Formula, Symmetry, Case, Functional, Remark, Result
AlB2-type chromium diboride, -, -, r2SCAN, -, total magnetic moment per atom 0.0 μB/atom
Na2InGaGe4, Cc, "temperature: 600, bands: hse06, carriers: holes, doping: 19", "AMSET without the carriers' screening of phonons (r2SCAN's bands fitted to HSE06's, with spin-orbit coupling)", -, "AMSET thermopower at 600 K for 10¹⁹ cm⁻³ hole doping 426 μV K⁻¹; AMSET power factor S²σ at optimal hole doping at 600 K 70.7 μW/(cm K²); maximum p-type power factor along the best axis at 600 K from AMSET 103.0 μW/(cm K²); best-to-worst-axis S²σ ratio at 600 K from AMSET, at the hole concentration that maximises the best-axis S²σ 6.9; dimensionless figure of merit at 600 K, optimized over hole concentration, for an assumed phonon thermal conductivity 1.73"
MnSb(10-10) [P6_3/mmc]/SrZrO3(001) [Pnma], -, -, r2SCAN+rVV10, this method failed a lab check: work of separation, ideal work of separation (W_sep) 1.03 J m-2
LaSb5O12, No. 166, absolute temperature 300 K, r2SCAN, -, phonon frequency below which 50% of the heat is carried for a grain size of 100 nm 64 cm^-1; phonon frequency below which 90% of the heat is carried for a grain size of 100 nm 301 cm^-1
Ag8BSe6, No. 31, -, r2SCAN, -, silver 4d density of states at the Fermi energy per eV per silver atom 0.27; boron 2p density of states at the Fermi energy per eV per boron atom 0.028; selenium 4p density of states at the Fermi energy per eV per selenium atom 0.96
In2GeS5, C2/m, -, r2SCAN, -, calculated smallest direct gap 1.92 eV
Pt2ZrAl, Pnma, -, r2SCAN, -, imaginary part of the interband dielectric function at 0.5 eV 64; imaginary part of the interband dielectric function at 0.75 eV 30; imaginary part of the interband dielectric function at 1 eV 23; imaginary part of the interband dielectric function at 1.25 eV 23; imaginary part of the interband dielectric function at 1.5 eV 26; imaginary part of the interband dielectric function at 2 eV 23
Ba3Sn4Bi, I4/mcm, -, r2SCAN, -, bulk modulus B0 30 GPa
Ba2ZnS3, No. 62, -, r2SCAN and r2SCAN+rVV10, -, highest polar LO phonon frequency 320 cm^-1
(HfO2)0.675(Al2O3)0.132(Y2O3)0.099(La2O3)0.093 glass, -, -, r2SCAN+rVV10, a learned potential made the glass; this method failed its lab check; its conductivities tend to be low, AF thermal conductivity at 100 K 0.388 W/(m·K); AF thermal conductivity at 150 K 0.538 W/(m·K); AF thermal conductivity at 200 K 0.651 W/(m·K); AF thermal conductivity at 250 K 0.733 W/(m·K); AF thermal conductivity at 400 K 0.865 W/(m·K); AF thermal conductivity at 500 K 0.906 W/(m·K)
Mg2NiGe, P21/m, -, "r2SCAN, with independent particles", -, k_film(193 nm) 2.12; film refractive index at 193 nm 0.97; film thickness required to reach an optical density of 3 at 193 nm 53 nm
CaHfTeO6, No. 149, -, r2SCAN, -, ΔHf -2.5 eV atom⁻¹
Sr3RuFe2O9, No. 164, ε_biax = +0.5% in the (11-20) plane, r2SCAN, -, mean atomic volume 12 Å³ per atom
CsLuO2, No. 122, -, r2SCAN, -, calculated smallest direct gap 3.55 eV
SrCaSi, No. 62, -, phonons at Γ and the response to a field (r2SCAN), -, static permittivity entered in the AMSET transport calculation 24.6; effective energy of the polar optical phonons 28 meV
Cd2Mn(PO4)2, No. 2, -, r2SCAN+U shifted to the HSE06 gap, -, n∞ 1.72; optical permittivity ε_opt 2.96; refractive index at a wavelength of 589 nm 1.74; static electronic birefringence 0.033; birefringence Δn at 589 nm 0.035; Abbe value 52
Sc4NiB14, No. 128, -, r2SCAN, -, absorptive part ε2 of the interband dielectric function averaged from 800 to 2500 nm 29
1T-tantalum carbosulfide, -, -, "r2SCAN, from the optical spectrum", -, ħω_p (Drude) 4.12 eV
TlSe-type In0.5Ga0.5Se, -, relaxed from P4/ncc, HSE03, -, calculated band gap 0.0 eV
Fm-3m Pd(100) on Fm-3m CaSe(100), -, -, r2SCAN+rVV10, -, shortest interfacial contact distance 2.45 Å; interface dipole 1.81 eV
InGa2N3, No. 36, "Si_Ga center, chemical potential limit: equilibrium with host decomposition phases", r2SCAN with HSE06 band edges, further charges may be stable, defect formation energy of the +1 charge state for EF at the valence band edge -1.81 eV; defect formation energy of the 0 charge state for EF at the valence band edge 0.34 eV
Zn2Sn2AsP3, No. 5, -, r2SCAN shifted to the HSE06 gap, -, calculated absorption onset energy minus bandgap 0.07 eV; photon energy at which the direct absorption coefficient reaches 10 μm⁻¹ 2.40 eV; 589 nm absorption coefficient due to k-conserving transitions 5.5 per μm; ideal solar cell efficiency for a 0.5 μm thick absorber with direct absorption only 30.0 %
CaFeTeO6, No. 163, -, r2SCAN+U, -, zz component of the Te electric-field-gradient tensor in its principal axis system 7.35 ×10²¹ V/m²; Te-site field-gradient asymmetry parameter 0.29; zz component of the O electric-field-gradient tensor in its principal axis system 10.2 ×10²¹ V/m²; O-site field-gradient asymmetry parameter 0.45; absolute value of the nuclear quadrupole coupling constant of oxygen 6.29 MHz; highest nuclear quadrupole resonance frequency of oxygen 1.82 MHz
AgNiF5(100) slab, No. 15, "outermost layer F, subsurface F and AgNiF, from the bulk band edges", r2SCAN+U, -, surface electron affinity 7.8 eV
C7H5ClN2O, No. 14, -, r2SCAN+rVV10, -, electron effective mass along [010] 2.9 m_e; electron effective mass me* at 6° from a 11 m_e
KRh2As2, No. 139, -, PBEsol, -, mean atomic volume 21 Å³ per atom
TcRu3, P63/mmc, -, r2SCAN, -, bulk modulus B0 338 GPa
Co2Al3, No. 139, -, r2SCAN, -, real permittivity ε′ at 633 nm 9.9; dielectric loss factor ε″ at 633 nm wavelength 16
In2GeTe4(123) slab, No. 82, -, r2SCAN+rVV10, may be polar, surface formation energy 0.3 J m-2
YNi2Sn, P63/mmc, -, r2SCAN, -, calculated band gap including spin-orbit coupling 0.00 eV
Ti2NbCN2, I4mm, "(100) surface, 9.1 Å film", PBEsol, -, electronic DOS in a window of about ±0.2 eV centered on the Fermi energy 0.416 states/eV per atom
(B2O3)0.37(SiO2)0.63 glass, -, -, r2SCAN+rVV10, a learned potential made the glass, longitudinal speed of sound 4.48 km s⁻¹; shear sound velocity 2.61 km s⁻¹